DFT results

Rb$_{3}$Co(NO$_{3}$)Cl$_{4}$ (Pnma, orthorhombic); r2SCAN+U and HSE06; electronic permittivity 2.39; ionic permittivity 2.92; refractive index 1.54; birefringence 0.042; reflectance below the gap 0.046; electronic polarisability 22.4 Å³ per formula unit
BaIn$_{2}$P$_{2}$ (P2$_{1}$/m, monoclinic); r2SCAN+rVV10; electron mass (along b) 0.13 m_e; electron mass (along a) 0.31 m_e; electron mass (normal to the ab plane) 10 m_e
CdPbSSe (P$\bar{6}$m2, hexagonal); GLLB-SC; hole mass (harmonic mean over directions) 0.418 m_e
Ba$_{2}$PbBiO$_{6}$ (C2/m, monoclinic), (101) slab; r2SCAN; work function 3.89 eV
Zr3NbN4 (I4/mmm); r2SCAN; volume 11.7 Å³/atom
In$_{2}$AsP (P$\bar{4}$m2, tetragonal); r2SCAN+rVV10; distance to the next valence band 0.00 eV
MgScTi$_{4}$Ni$_{6}$ (I4/mmm, tetragonal); MACE-MPA-0 (machine-learned potential); volume 14.3 Å³/atom
ScVSi (P4/nmm, tetragonal); r2SCAN; density 4.14 g/cm³
potassium hexafluoroiodate (R$\bar{3}$, rhombohedral); r2SCAN; mean Bader basin volume (K) 19.8 Å³; mean Bader basin volume (I) 11.8 Å³; mean Bader basin volume (F) 15.5 Å³
SrBSe3 (P21/c); r2SCAN+rVV10; nearest neighbours (B–Se) 1.92 Å; nearest neighbours (Sr–Se) 3.16 Å
NaSr$_{4}$Ir$_{12}$B$_{12}$ (F222, orthorhombic), neutral Sr monovacancy (VSr), under strontium-rich conditions; r2SCAN; defect formation energy 3.92 eV
Ba$_{2}$IrCuGa$_{6}$ (R$\bar{3}$m, rhombohedral); r2SCAN; states at the Fermi level per eV per atom of its element (Ba 5d) 0.33; states at the Fermi level per eV per atom of its element (Ir 5d) 0.63; states at the Fermi level per eV per atom of its element (Cu 3d) 0.11; states at the Fermi level per eV per atom of its element (Ga 4s) 0.060; states at the Fermi level per eV per atom of its element (Ga 4p) 0.36
BaPdZn$_{2}$Si (I4mm, tetragonal), [110], [001] shear strain component = +1.5%; HSE06; density of states within about 0.2 eV of the Fermi level 0.384 states/eV per atom; energy relative to the unstrained cell 0.448 meV/atom; shear stress 0.479 GPa
Zr$_{2}$Ta$_{2}$C$_{3}$ (C2/m, monoclinic); r2SCAN; states at Fermi level with spin-orbit coupling 0.30 per eV per atom; cohesive energy with spin-orbit coupling 7.87 eV/atom
LaMoN$_{3}$ (R3c, rhombohedral), n-type carriers; HSE06 + SOC; highest power factor over relaxation time (300 K) 26 ×10¹⁰ W/(m K² s); highest power factor over relaxation time (600 K) 65 ×10¹⁰ W/(m K² s); highest power factor over relaxation time (900 K) 97 ×10¹⁰ W/(m K² s)
NaBi$_{2}$FeO$_{6}$ (R3, rhombohedral); r2SCAN+U shifted to the HSE06 gap; calculated onset above band gap 0.17 eV; onset of direct absorption at 10 per μm 2.40 eV; direct absorption at 589 nm 4.5 per μm; efficiency of an ideal solar cell 0.5 μm thick by direct absorption 24.2 %
ScHf$_{2}$Pd$_{4}$Ge$_{4}$ (Immm, orthorhombic); r2SCAN; mean interband ε2 from 800 to 2500 nm 23
PtNiSi (P4/nmm, tetragonal); MACE-MPA-0 (machine-learned potential) (remark: without LO-TO splitting); top optical phonon 414 cm-1
RbGaThBr$_{6}$ (P$\bar{3}$1c, trigonal); r2SCAN+rVV10; electron density of states mass 27 m_e; effective density of conduction states at 300 K 3.6e+21 per cm³; distance to the next conduction band 0.00 eV; hole mass 19 m_e; hole density of states mass 20 m_e; effective density of valence states at 300 K 2.2e+21 per cm³
NbW$_{2}$Mo$_{8}$ (C2/m, monoclinic), -2.4% equibiaxial strain in (010), other strain components zero; SevenNet-0 (machine-learned potential); energy relative to the unstrained cell 32.33 meV/atom; mean in-plane stress, positive in tension -14.07 GPa
C$_{11}$H$_{12}$Cl$_{2}$N$_{2}$OS (P$\bar{1}$, triclinic); r2SCAN+rVV10; energy above hull 251 meV/atom; cohesive energy 4.69 eV/atom; density 1.56 g/cm³
BaLaAuTeSe$_{2}$ (Cmcm, orthorhombic), n-type carriers; r2SCAN + SOC; Seebeck coefficient at 300 K (doping 1e+18 per cm³) -524 μV/K; Seebeck coefficient at 300 K (doping 1e+19 per cm³) -328 μV/K; Seebeck coefficient at 300 K (doping 1e+20 per cm³) -149 μV/K; Seebeck coefficient at 300 K (doping 1e+21 per cm³) -33 μV/K
Cu$_{3}$As$_{4}$O$_{6}$F$_{6}$ (I23, cubic); r2SCAN+U; energy of formation -1.57 eV/atom
Ba$_{2}$YAlSe$_{5}$ (P$\bar{1}$, triclinic), substitutional F impurity at the Se site (FSe), 2i position, fractional coordinates 0.01, 0.76, 0.51; HSE06; transition level above valence band (+1/0) 2.48 eV; transition level below conduction band (+1/0) 0.05 eV
molybdenum trichloride (P$\bar{3}$1c, trigonal); r2SCAN+U+rVV10; electron density of states mass 21 m_e; effective density of conduction states at 300 K 2.4e+21 per cm³; distance to the next conduction band of its spin 0.00 eV; hole mass 5.7 m_e; hole density of states mass 12 m_e; effective density of valence states at 300 K 1.1e+21 per cm³
sodium bromate (P2$_{1}$3, cubic), hole carriers; r2SCAN + SOC (remark: The holes are so heavy that they may hop rather than move in bands, which the calculation assumes); Seebeck coefficient at 300 K (doping 1e+18 per cm³) 817 μV/K; Seebeck coefficient at 300 K (doping 1e+19 per cm³) 619 μV/K; Seebeck coefficient at 300 K (doping 1e+20 per cm³) 420 μV/K; Seebeck coefficient at 300 K (doping 1e+21 per cm³) 218 μV/K
Ni0.25Mg1.75GeO4 (Fd-3m), random alloy; r2SCAN+U; mean nearest neighbour distances (Ni–O) 2.07 Å; mean nearest neighbour distances (Mg–O) 2.06 Å
CePd6Cd (P4/mmm); r2SCAN; interband ε2 (0.5 eV) 21; interband ε2 (0.75 eV) 44; interband ε2 (1 eV) 31; interband ε2 (1.25 eV) 26; interband ε2 (1.5 eV) 25; interband ε2 (2 eV) 21
CaLa$_{2}$YTe$_{4}$ (P2/m, monoclinic); r2SCAN+rVV10; mean Bader basin volume (Ca) 14.3 Å³; mean Bader basin volume (La) 25.0 Å³; mean Bader basin volume (Y) 17.5 Å³; mean Bader basin volume (Te) 43.3 Å³
C$_{16}$H$_{18}$Cl$_{2}$N$_{4}$ (P$\bar{1}$, triclinic); r2SCAN+rVV10; electron density of states mass 3.3 m_e; effective density of conduction states at 300 K 1.5e+20 per cm³; distance to the next conduction band 0.01 eV; hole mass 16 m_e; hole density of states mass 14 m_e; effective density of valence states at 300 K 1.3e+21 per cm³
NbW$_{2}$Si$_{6}$ (C222, orthorhombic); r2SCAN; absorption of a small sphere in water (400 to 700 nm) 6.6 μm²/μm³; absorption of a small sphere in water (700 to 1350 nm) 2.2 μm²/μm³
ZnInF$_{3}$ (Cmcm, orthorhombic); r2SCAN+rVV10; exfoliation energy 26.1 meV/Å²; exfoliation energy 63 meV/atom; exfoliation energy without relaxing the layer 35.0 meV/Å²; exfoliation energy from a better stacking 31.7 meV/Å²